Computed values

SrSn<sub>2</sub>O<sub>3</sub> [Pcca] by r2SCAN+rVV10 => hole mass (along b) 2.0 m_e, hole mass (along a) 2.5 m_e, hole mass (along c) 7.2 m_e
KBiSe2 [R3m] by DFT-r2SCAN => lowest optical phonon at the zone centre (negative if imaginary) 57.22 cm⁻¹, mean electronic relative permittivity 8.124, long-wavelength refractive index (mean over directions) 2.850
ordered ZrSe<sub>0.5</sub>S<sub>1.5</sub> [Pmn2<sub>1</sub>], 300 K by r2SCAN+rVV10 => cubic forces at classical thermal displacements percent of harmonic 17, four phonon percent of heat carrying phonons scattering 8, tunnelling percent of conductivity 3
NbV<sub>2</sub>Sn [P4/mmm] by DFT-r2SCAN => states at the Fermi level 0.76 per eV per atom
Co<sub>2</sub>AlO<sub>4</sub> [Imma] by r2SCAN+U => nearest neighbours (Al–O) 1.90 Å, nearest neighbours (Co–O) 1.93 Å
Tl<sub>2</sub>CdGeTe<sub>4</sub> [I-42m] by HSE06 + SOC => undoped conductivity over relaxation time (a, 300 K) 2.5e-05 ×10¹⁸ per Ω m s, undoped conductivity over relaxation time (a, 600 K) 0.022 ×10¹⁸ per Ω m s, undoped conductivity over relaxation time (a, 900 K) 0.26 ×10¹⁸ per Ω m s, undoped conductivity over relaxation time (c, 300 K) 1.3e-05 ×10¹⁸ per Ω m s, undoped conductivity over relaxation time (c, 600 K) 0.012 ×10¹⁸ per Ω m s, undoped conductivity over relaxation time (c, 900 K) 0.16 ×10¹⁸ per Ω m s
ScRh4In3 [I4/mmm] by DFT-r2SCAN => absorption of a small sphere in water (400 to 700 nm) 15 μm²/μm³, absorption of a small sphere in water (700 to 1350 nm) 6.0 μm²/μm³
Fe<sub>5</sub>V(PO<sub>4</sub>)<sub>6</sub> [P1] by r2SCAN+U => nearest neighbours (P–O) 1.50 Å, nearest neighbours (V–O) 1.86 Å, nearest neighbours (Fe–O) 1.90 Å
Mg<sub>6</sub>Ge<sub>2</sub>Si [Immm], electrons as charge carriers by HSE06 + SOC => Seebeck coefficient at 600 K (doping 1e+18 per cm³) -366 μV/K, Seebeck coefficient at 600 K (doping 1e+19 per cm³) -325 μV/K, Seebeck coefficient at 600 K (doping 1e+20 per cm³) -157 μV/K, Seebeck coefficient at 600 K (doping 1e+21 per cm³) -64 μV/K
ordered PdSn<sub>0.5</sub>Si<sub>0.5</sub> [P2<sub>1</sub>/m] by DFT-r2SCAN => theoretical band gap with spin-orbit coupling 0.00 eV
RbBa<sub>4</sub>Nb<sub>11</sub>O<sub>22</sub> [P4/mmm] by DFT-r2SCAN => density 6.18 g/cm³, energy above competing phases 43 meV/atom, cohesive energy 6.53 eV/atom, states at Fermi level 0.20 per eV per atom
Sr<sub>3</sub>Au<sub>4</sub>Al<sub>4</sub> [Immm] by DFT-r2SCAN => electrons per atom (filled shells, Au 5d) 9.7, band centre from the Fermi level (filled shells, Au 5d) -5.27 eV, electrons per atom (filled shells, Al 3p) 2.6, band centre from the Fermi level (filled shells, Al 3p) -2.95 eV
LaNi<sub>2</sub>GaGe [P4/nmm] by DFT-r2SCAN => width of hyperbolic range 0.00 eV, mean interband ε2 from 800 to 2500 nm 28
ScPd<sub>2</sub>Si [Cmcm] by DFT-r2SCAN => states at the Fermi level 0.39 per eV per atom
MgCdZn2Te4 [I-4] by DFT-r2SCAN => bulk modulus 44 GPa
Ir<sub>3</sub>InAl<sub>2</sub> [P4/mmm] by DFT-r2SCAN => states at Fermi level with spin-orbit coupling 0.30 per eV per atom